Calculated properties

SevenNet-0 (machine-learned potential) gives LaLuO3 in P3m1 a unit-cell volume of 73.77 Å³ and a number of atoms in the cell of 5.
SOGGA predicts that intermetallic LaHf2Zn3In6 in C2/m has a unit cell volume of 492.9 Å³ and a number of atoms in the cell of 24.
r2SCAN gives CsBiHf2O6 in Pmn21 a unit cell volume of 303.8 Å³, a number of atoms in the cell of 20 and a volume per atom of 15.19 Å³.
WC predicts that CsC2N2Br in R-3m has a unit cell volume (hexagonal axes) of 605.9 Å³ and a number of formula units Z of 3.